Crystal  Symmetry  System  Functional  O adsorption energy (HSE06+D4) [eV]  Energy of adsorption of CO from the D4-corrected HSE06 hybrid functional [eV]  E_ads(O) − E_ads(CO) (HSE06+D4) [eV]
BaYCuS3 (barium yttrium copper sulfide)  Cmcm, No. 63  (130) facet  the study of adsorption in HSE06+D4 (starting from r²SCAN's structures)  1.57  -0.52  2.09